Calculated properties

At the hybrid DFT (HSE06) level, tetragonal Au3AsSe4 (I-42m) shows a unit cell volume (Z = 2) of 408.7 Å³. According to DFT (LDA), hexagonal AgHg3 (P-6m2) has a unit cell volume (Z = 1) of 79.32 Å³. At the DFT (r2SCAN) level, pyrite-type PtSb2 (Pa-3) shows a unit cell volume of 275.2 Å³ and a number of formula units Z of 4. According to SevenNet-0 (machine-learned potential), tetragonal Zr4HF3 (I-42m) (remark: doubtful: it relaxed to a cell whose proportions differ from the given one's by over 8%) has a unit cell volume (16 atoms) of 254.4 Å³. At the DFT (LDA) level, hexagonal PtAl3 (P-6m2) shows a unit cell volume (4 atoms) of 61.28 Å³ and a volume per atom of 15.32 Å³. At the PET-OMAD-S+D3(BJ) (machine-learned potential) level, Sb2STe2 (R3m) shows a unit cell volume (hexagonal axes, 15 atoms) of 404.5 Å³ and a volume per atom of 26.97 Å³. At the r²SCAN+rVV10 level, orthorhombic Rb2NiFeSe4 (Fddd) shows a unit cell volume of 1809 Å³ and a number of atoms in the cell of 64. According to DFT (r2SCAN), EuHgPb (P63mc) has a unit cell volume (6 atoms) of 175.1 Å³.